Calculated properties

Crystal, Space group, Functional, Cell volume (Z = 1) [Å³]
CdBa, Pm-3m, AM05, 70.59